According to PBEsol, antimony sulfoiodide (P2_1/m) has a volume of the unit cell (Z = 4) of 386.2 Å³.
According to r2SCAN, double perovskite Ca3OsO6 has a volume of the unit cell of 254.6 Å³, a number of formula units Z of 2 and a volume per atom of 12.73 Å³.
At the revTPSS level, rock-salt sodium bromide shows a volume of the unit cell of 215.1 Å³ and a number of formula units Z of 4.
According to SevenNet-0 (machine-learned potential), LaHgGa (P-6m2) has a volume of the unit cell (Z = 1) of 76.92 Å³.